Simulation summary

compound & symmetry & case & functional & remark & result & experiment \\
\hline
Mo$_2$La$_3$N$_6$ & I4/mmm, No. 139 & - & r²SCAN & - & absorption of a small sphere in water (400 to 700 nm) 9.4 μm²/μm³; absorption of a small sphere in water (700 to 1350 nm) 17 μm²/μm³ & - \\
Mg$_7$La & P$\bar{6}$m2, No. 187 & - & r²SCAN & - & colour CIELAB (L*) 90; colour CIELAB (a*) 0.00; colour CIELAB (b*) 2; colour CIELAB (C*) 2 & - \\
Ca3Ni4Ge2 & C2/m & - & r²SCAN & metallic, and in good metals electrons carry most of the heat & bulk over shear modulus 2.31; longitudinal sound speed 4.90 km/s; transverse sound speed 2.57 km/s; mean sound speed 2.87 km/s; Debye temperature 325 K; minimum lattice thermal conductivity 0.81 W/(m K) & - \\
SnIn$_2$La$_8$ & Immm, No. 71 & - & r²SCAN & - & mean Bader basin volume (La) 30.9 Å³; mean Bader basin volume (In) 42.1 Å³; mean Bader basin volume (Sn) 40.9 Å³ & - \\
Sr12Sn4N3 & P4/mmm & - & r²SCAN & - & mean Bader charge (Sr) 1.29 e; mean Bader charge (Sn) -2.26 e; mean Bader charge (N) -2.00 e & - \\
ZrSnTe3 & Pnma & - & HSE & - & theoretical band gap 0.62 eV & - \\
K$_3$ErSi$_3$O$_{10}$H$_2$ & Pnma, No. 62 & - & r2SCAN shifted to the HSE06 gap & 4f levels left out & onset of direct absorption at 1 per μm 7.14 eV; theoretical onset above band gap 0.60 eV; onset of direct absorption at 10 per μm 8.24 eV; direct absorption at 589 nm 0.00 per μm; efficiency of an ideal solar cell 0.5 μm thick by direct absorption 0.0 % & - \\
GaSiO3 & I41/a & - & derived from HSE06 and from an estimate of the branch point (r2SCAN) & - & shifted height of the branch point above the conduction-band bottom -1.776 eV & - \\
Ga$_6$IrRhBa$_2$ & C2/m, No. 12 & - & r²SCAN & - & bulk modulus 81 GPa & - \\
YLa$_2$O$_3$ & P$\bar{3}$m1, No. 164 & - & r²SCAN & - & reflectance (450 nm) 44 %; reflectance (550 nm) 74 %; reflectance (633 nm) 75 %; reflectance (650 nm) 75 % & - \\
Na2Se2 & P63/mmc & electrons & r2SCAN+SOC & The undoped crystal's own electrons and holes change the coefficient by 10 μV/K or more up to 10¹⁸ per cm³ at 900 K, and the second set's often at heavier doping and lower temperature too. Those values hang on the gap, and on giving electrons and holes the same relaxation time. r2SCAN usually makes a gap too narrow. HSE06 gives these bands a gap of 1.27 eV & highest power factor over relaxation time (300 K) 2.2 ×10¹⁰ W/(m K² s) & - \\
In$_3$Te & P6$_3$/mmc, No. 194 & - & r2SCAN+rVV10 & - & volume 28.7 Å³ per atom & - \\
VCuK$_2$Se$_4$ & Fddd, No. 70 & hole-type charge carriers & r2SCAN+SOC & The undoped crystal's own electrons and holes change the coefficient by 10 μV/K or more up to 10¹⁸ per cm³ at 900 K, and the second set's often at heavier doping and lower temperature too. Those values hang on the gap, and on giving electrons and holes the same relaxation time. r2SCAN usually makes a gap too narrow & Seebeck coefficient at 600 K (doping 1e+18 per cm³) 718 μV/K; Seebeck coefficient at 600 K (doping 1e+19 per cm³) 520 μV/K; Seebeck coefficient at 600 K (doping 1e+20 per cm³) 323 μV/K; Seebeck coefficient at 600 K (doping 1e+21 per cm³) 141 μV/K & - \\
divanadium pentoxide & P4/n, No. 85 & - & DD-r2SCANH & - & excess of the least direct gap over the band gap by DD-r2SCANH 0.00 eV & - \\
InNiFrF$_6$ & Imma, No. 74 & - & r2SCAN+U & - & nearest neighbours (Ni–F) 1.97 Å; nearest neighbours (In–F) 2.06 Å; nearest neighbours (Fr–F) 3.12 Å & - \\
HgNaSbO$_4$ & I$\bar{4}$, No. 82 & - & HSE & doubtful: it relaxed to a cell whose proportions differ from the given one's by over 8% & lowest optical phonon at the zone centre (negative if imaginary) 31.22 cm⁻¹ & - \\
double perovskite TaScBa$_2$O$_6$ & - & - & G0W0+BSE & - & binding energy of the lowest direct exciton 0.480 eV; refractive index at 589 nm with excitons 2.191 & - \\
In6GaSn2 & C2/m & neutral Sn vacancy, 27-atom cell & GGA-PBEsol & - & density of states within about 0.4 eV of the Fermi level 0.488 states/eV per atom & - \\
A15 AuTa$_3$ & - & -0.5% equibiaxial strain in (001) & r²SCAN & - & lowest optical phonon at the zone centre (negative if imaginary) 74.89 cm⁻¹ & - \\
I4/mmm NbGa3(001) on P31c Si3N4(10-10) & - & - & r2SCAN+rVV10 & this method failed a lab check: work of separation & work of separation 2.08 J/m² & - \\
amorphous B$_{0.55}$Si$_{0.24}$N$_{0.21}$ (mass density 2.446 g cm⁻³) & - & - & r2SCAN+rVV10 & a learned potential made the glass; the alloy has partly unmixed & Cahill-Pohl minimum thermal conductivity at 300 K 1.6 W/(m K); Cahill-Pohl minimum thermal conductivity at high temperature 2.5 W/(m K); longitudinal speed of sound 9.98 km/s; transverse speed of sound 5.89 km/s & - \\
Rb3ZnH5 & I4/mcm & - & r²SCAN & - & elastic constant (C11) 25.3 GPa; elastic constant (C12) 9.1 GPa; elastic constant (C13) 10.3 GPa; elastic constant (C33) 34.0 GPa; elastic constant (C44) 12.0 GPa; elastic constant (C66) 12.0 GPa & - \\
RbHg(OCN)3 & Pnma & - & r²SCAN & - & electrons per atom (filled shells, Rb 4p) 6.0; band centre from the valence band top (filled shells, Rb 4p) -8.92 eV; electrons per atom (filled shells, Hg 5d) 9.8; band centre from the valence band top (filled shells, Hg 5d) -5.10 eV; electrons per atom (filled shells, C 2p) 1.8; band centre from the valence band top (filled shells, C 2p) -5.05 eV & - \\
Ca4Te2SeS & P2/m & electrons & HSE06+SOC & - & highest power factor over relaxation time (300 K) 10 ×10¹⁰ W/(m K² s); highest power factor over relaxation time (600 K) 28 ×10¹⁰ W/(m K² s); highest power factor over relaxation time (900 K) 50 ×10¹⁰ W/(m K² s) & - \\
CaO2 & I4/mmm & - & HSE & doubtful: two programs disagree under PBEsol & energy of formation -1.94 eV per atom & formation enthalpy -652.7 kJ/mol (298 K) \\
AgPtSc$_4$ & F$\bar{4}$3m, No. 216 & - & r²SCAN & - & theoretical band gap 0.00 eV & - \\
Zn$_3$CdSi$_4$As$_8$ & P1, No. 1 & - & HSE & - & energy of formation -0.24 eV per atom & - \\
IrCr$_3$ & Pm$\bar{3}$n, No. 223 & - & PBE0 & - & spin moment of Cr 3.09 μB & - \\
NiCoGe & Pnma, No. 62 & - & r²SCAN & - & quadrupole coupling size (Ni) 7.68 MHz; highest NQR line (Ni) 4.28 MHz; field gradient Vzz (Ge) 7.94 ×10²¹ V/m²; field gradient's asymmetry (Ge) 0.11; quadrupole coupling size (Ge) 37.6 MHz; highest NQR line (Ge) 6.27 MHz & - \\
diyttrium trisulfide & Pnma, No. 62 & yttrium-site zirconium, 4c site at fractional coordinates (0.01, 0.25, 0.19), growth optimized for forming this defect & r2SCAN with HSE06 band edges & - & formation energy with Fermi level in mid gap -0.55 eV & - \\
Cr3Pd12Zn & P4/mmm & - & r²SCAN & - & states at the Fermi level 1.22 per eV per atom & - \\
NiTaB & Cmcm, No. 63 & (131) surface, treated as non-magnetic & r²SCAN & - & surface energy 3.05 J/m² & - \\